Simulation summary

r²SCAN+rVV10 gives Rb3Ac2ScS6 in C2/m a volume of the unit cell (24 atoms) of 711.8 Å³.
r²SCAN+rVV10 predicts that LaNa3Sc2Se6 in C2/m, No. 12 has a volume of the unit cell (Z = 2) of 587.5 Å³.
DFT (PBEsol) gives Fe2Ag3Ge in P63/mmc a volume of the unit cell (12 atoms) of 193.4 Å³.
hybrid DFT (HSE06) gives Cd2ZnSe3 in Cc a volume of the unit cell (Z = 4) of 645.4 Å³.
DFT (r2SCAN) gives Mo2N3Ta in P-3m1, No. 164 a volume of the unit cell (12 atoms) of 122.8 Å³.
DFT (PBEsol) gives CaCu5-type Co5La a volume of the unit cell of 82.50 Å³ and a number of atoms in the cell of 6.
HSE06+D3 predicts that H2O2V in P-3m1, No. 164 has a volume of the unit cell of 39.80 Å³ and a number of formula units Z of 1.
rVV10 gives C3H5AuFN in P2_1/m, No. 11 a volume of the unit cell (Z = 2) of 232.1 Å³.
DFT (r2SCAN) gives Au2CaScTa in I-4m2, No. 119 a volume of the unit cell (Z = 2) of 229.4 Å³.
DFT (r2SCAN) predicts that GaLi2Pt in F-43m, No. 216 has a volume of the unit cell (Z = 4) of 219.4 Å³.
hybrid DFT (HSE06) predicts that Mg3NiO4 in Cmmm, No. 65 has a volume of the unit cell (16 atoms) of 147.4 Å³.
DFT (PBEsol) gives simple cubic silicon a volume of the unit cell of 15.95 Å³ and a number of atoms in the cell of 1.